DFT results

Compound & Space group & Theory & Coefficient of the T-linear term in the electronic heat capacity [mJ/(mol K²)] \\
\hline
BaNi3 & #166 & PBEsol+DMFT & 27.944 \\